Simulation summary

Formula	Symmetry	Functional	min. pitch of two adjacent waveguides operating at 1310 nm [nm]
tetragonal SiSe2	I-42d	MPB, on r2SCAN with the gap of HSE06	1317